Al2BaSb2O7 (space group R32), antisite Sb on the Al sublattice
functional: r2SCAN with HSE06 band edges
remark: further charges may be stable
emission width at 300 K (electron capture at charge +1): 0.68 eV

layered monoclinic GeS2, Sb atom occupying a Ge lattice site, Wyckoff 4e, x = 0.34, y = 0.5, z = 0.7
functional: r2SCAN+rVV10 with HSE06 band edges
emission width at 300 K (electron capture at charge +1): 0.48 eV

ZnBa2F6 (space group I4/mmm), missing Ba atom
functional: r2SCAN with HSE06 band edges
remark: further charges may be stable
emission width at 300 K (electron capture at charge -1): 0.96 eV

rock-salt BaSe (space group Fm-3m), missing Ba atom
functional: r2SCAN+rVV10 with HSE06 band edges
emission width at 300 K (electron capture at charge -1): 0.32 eV

Ti2O(PO4)2 (space group P-1), Nb on Ti's site, site 2i at 0.28 0.77 0.15
functional: r2SCAN with HSE06 band edges
remark: further charges may be stable
emission width at 300 K (hole capture at charge 0): 0.63 eV

monoclinic Y2O3 (space group C2/m), S on O's site, site 2a at 0 0 0
functional: r2SCAN with HSE06 band edges
remark: further charges may be stable
emission width at 300 K (electron capture at charge +1): 0.46 eV

LiCsSO4 (space group Pnma), Li interstitial
functional: r2SCAN with HSE06 band edges
remark: further charges may be stable; The perfect crystal gains by a distortion that a defect or a carrier set off in another calculation, so it is probably unstable at 0 K, and these numbers are for the undistorted form
emission width at 300 K (hole capture at charge 0): 1.21 eV

BaSb2O6 (space group P-31m), missing O atom
functional: r2SCAN with HSE06 band edges
emission width at 300 K (hole capture at charge +1): 0.73 eV

HfBaSi3O9 (space group P-6c2), Al atom occupying a Si lattice site
functional: r2SCAN with HSE06 band edges
remark: further charges may be stable
emission width at 300 K (electron capture at charge 0): 0.78 eV

Ag2GaBO4 (space group I-4), Co on Ga's site
functional: r2SCAN with HSE06 band edges
remark: further charges may be stable
emission width at 300 K (electron capture at charge +1): 0.45 eV

langasite-type SnGa5La3O14, Al atom occupying a Sn lattice site
functional: r2SCAN with HSE06 band edges
remark: further charges may be stable; By its imaginary polar vibration the perfect crystal would distort at 0 K, and these numbers are for the undistorted form
emission width at 300 K (electron capture at charge 0): 0.70 eV

Y2SrS4 (space group Cmcm), N atom occupying a S lattice site, at (0, 0.27, 0.61), Wyckoff 8f
functional: r2SCAN+rVV10 with HSE06 band edges
remark: further charges may be stable
emission width at 300 K (electron capture at charge 0): 0.44 eV

ZnSr2P2 (space group Ibam), C atom occupying a P lattice site
functional: r2SCAN+rVV10 with HSE06 band edges
emission width at 300 K (hole capture at charge -1): 0.32 eV

Ga2SiSe (space group I-42d), Sn on Ga's site
functional: r2SCAN with HSE06 band edges
emission width at 300 K (hole capture at charge 0): 0.33 eV

AlScO3 perovskite, Al interstitial
functional: r2SCAN with HSE06 band edges
remark: further charges may be stable
emission width at 300 K (hole capture at charge +2): 0.74 eV

HP2-SiS2, antisite Si on the S sublattice, Wyckoff 4e, x = 0.41, y = 0.14, z = 0.58
functional: r2SCAN with HSE06 band edges
emission width at 300 K (electron capture at charge +1): 0.45 eV